With PET-OMat-S (machine-learned potential), we obtain for HfZr2NbN4 (Pmm2) a lowest q = 0 optical phonon frequency ν<sub>opt</sub> (minus sign if imaginary) of 132.3 cm⁻¹.
With HSE, we obtain for cubic Mn<sub>2</sub>RuSi (F-43m, cubic) a lowest q = 0 optical phonon frequency ν<sub>opt</sub> (minus sign if imaginary) of 174.2 cm⁻¹.